Computed values

Formula, Symmetry, Case, Functional, Result
RhS2, "Pnma, #62", -, r2SCAN shifted to the HSE06 gap, theoretical onset above band gap 0.45 eV; onset of direct absorption at 10 per μm 1.75 eV; direct absorption at 589 nm 27 per μm; efficiency of an ideal solar cell 0.5 μm thick by direct absorption 20.0 %
monoclinic ZrO2, "P21/c, #14", oxygen–hydrogen defect pair (O_i–H_i), HSE06, binding energy (positive if they attract) (H_i(+1) + O_i(0) → H_i–O_i(+1)) 0.18 eV; binding energy (positive if they attract) (H_i(+1) + O_i(-2) → H_i–O_i(-1)) 1.01 eV; binding energy (positive if they attract) (H_i(-1) + O_i(-2) → H_i–O_i(-3)) -0.16 eV
CuGe2P3, "Imm2, #44", -, r2SCAN, elastic constant (C44) 76.7 GPa; elastic constant (C55) 72.3 GPa; elastic constant (C66) 40.7 GPa
Zn4BeS4Se, "R3m, #160", -, PET-OMAD-S+D3(BJ) (machine-learned potential), bulk modulus 81 GPa
Sr3BN3, "P4/mmm, #123", hole transport, HSE06+SOC, Seebeck coefficient at 600 K (doping 1e+18 per cm³) 642 μV/K; Seebeck coefficient at 600 K (doping 1e+19 per cm³) 444 μV/K; Seebeck coefficient at 600 K (doping 1e+20 per cm³) 251 μV/K; Seebeck coefficient at 600 K (doping 1e+21 per cm³) 77 μV/K
VPd2Se4, "C2/m, #12", -, r2SCAN, log moment slope with log volume 1.29; hydrostatic bulk modulus 79.4 GPa
RbCs2AsF6, "Fm-3m, #225", -0.8% [110] uniaxial strain, HSE06, "theoretical smallest direct gap 5.842 eV; energy relative to the unstrained cell 0.097 meV/atom; uniaxial stress, positive in tension -0.184 GPa"
AgYSeS, "Cmm2, #35", 300 K, r2SCAN, median free path (heat carriers) 20 nm; median speed (heat carriers) 2.0 km/s; median lifetime (heat carriers) 10 ps
Ba2Si3O8, "P21, #4", -, r2SCAN, electronic permittivity by r2SCAN 2.68
CuB3SeS3, "C2/m, #12", -, r2SCAN, volume 15 Å³ per atom
AuLa2Te, "Cmcm, #63", -, r2SCAN+rVV10, shear modulus 22.7 GPa; Young's modulus 61.1 GPa; Poisson ratio 0.34; density 8.15 g/cm³; hydrostatic bulk modulus 64.6 GPa; universal anisotropy index 2.1
Sn5Rh3Sr2, "Ibam, #72", -, r2SCAN, volume 23 Å³ per atom